Calculated properties

1. ZrTaC2 (space group R-3m, #166): DFT (PBEsol) unit cell volume (hexagonal axes, 12 atoms) 141.2 Å³
2. BiF5 (space group I4/m): DFT (LDA) (remark: doubtful: it relaxed to a cell whose proportions differ from the given one's by over 8%) unit cell volume 161.2 Å³, number of atoms in the cell 12
3. KBiTi2O6 (space group Fm-3m, #225): DFT (PBE) unit cell volume (Z = 4) 483.5 Å³
4. CoNiFe2 (space group Imm2): DFT (PBEsol) unit cell volume 85.13 Å³, number of atoms in the cell 8
5. fcc Ni: DFT (PBE) (remark: doubtful) unit cell volume 43.28 Å³, number of atoms in the cell 4, volume per atom 10.82 Å³
6. Cd2SSe (space group R3m, #160): DFT (LDA) unit cell volume (hexagonal axes) 622.5 Å³, number of formula units Z 6
7. johachidolite CaAlB3O7: hybrid DFT (HSE06) unit cell volume 406.1 Å³, number of formula units Z 4
8. Rh2In2Sn (space group P-3m1, #164): MS-PBEl unit cell volume 95.51 Å³, number of formula units Z 1, volume per atom 19.10 Å³
9. HfTa2Si3C6 (space group P3m1, #156): DFT (PBE) unit cell volume 152.3 Å³, number of formula units Z 1
10. Hf6VZn5 (space group Cmmm): SevenNet-0 (machine-learned potential) unit cell volume 430.4 Å³, number of formula units Z 2, volume per atom 17.93 Å³
11. K3Ta2AsSe11 (space group Cc, #9): DFT (PBEsol) unit cell volume 1853 Å³, number of formula units Z 4
12. Ti5AlSiC3 (space group R3m, #160): DFT (r2SCAN) unit cell volume (hexagonal axes, 30 atoms) 383.1 Å³, volume per atom 12.77 Å³
13. PtCu4 (space group Immm, #71): DFT (r2SCAN) unit cell volume (Z = 2) 123.4 Å³
14. CdZn3S4 (space group R3m, #160): DFT (r2SCAN) unit cell volume (hexagonal axes, 24 atoms) 502.6 Å³
15. Sb5Te2 (space group I4/mmm, #139): DFT (LDA) unit cell volume 376.5 Å³, number of atoms in the cell 14, volume per atom 26.89 Å³
16. CaSb2 (space group Cmcm, #63): MACE-MPA-0 (machine-learned potential) unit cell volume 353.9 Å³, number of atoms in the cell 12
17. NaZnSb (space group P4/nmm): DFT (PBEsol) unit cell volume (6 atoms) 143.0 Å³
18. NbP (space group I41md, #109): DFT (LDA) unit cell volume (8 atoms) 122.5 Å³
19. ZrVN2 (space group Pmma, #51): DFT (PBEsol) unit cell volume (8 atoms) 81.97 Å³
20. δ2-MoN: SevenNet-l3i5 (machine-learned potential) unit cell volume 40.73 Å³, number of formula units Z 2
21. RbMgSb (space group P4/nmm, #129): PET-OMAD-S (machine-learned potential) unit cell volume 198.2 Å³, number of atoms in the cell 6
22. Sr3Cu2Ge3 (space group Cmcm, #63): DFT (r2SCAN) unit cell volume 787.5 Å³, number of atoms in the cell 32
23. C19H13NO (space group P-1, #2): r2SCAN+rVV10 unit cell volume (68 atoms) 622.2 Å³
24. BaLaIn2 (space group I4/mmm): DFT (r2SCAN) unit cell volume 542.7 Å³, number of atoms in the cell 16
25. TaCoGe (space group Pnma, #62): PET-OMat-S (machine-learned potential) unit cell volume (Z = 4) 169.3 Å³
26. BiSbS3 (space group Cm, #8): PBE+D3 unit cell volume (20 atoms) 507.6 Å³
27. CaPtAs (space group P-6m2, #187): DFT (r2SCAN) unit cell volume (Z = 3) 193.4 Å³
28. YbIn3 (space group Pm-3m): DFT (r2SCAN) unit cell volume 97.68 Å³, number of formula units Z 1, volume per atom 24.42 Å³
29. Sc8RuGa2 (space group C2/m, #12): DFT (r2SCAN) unit cell volume (Z = 2) 463.1 Å³
30. HfWC (space group P31m, #157): PET-OMAD-S (machine-learned potential) unit cell volume 124.3 Å³, number of atoms in the cell 9
31. MgZnSSe (space group P3m1, #156): DFT (LDA) unit cell volume 88.16 Å³, number of formula units Z 1, volume per atom 22.04 Å³
32. TaTi2RuSi4 (space group Pmmm, #47): MS2 unit cell volume 114.9 Å³, number of atoms in the cell 8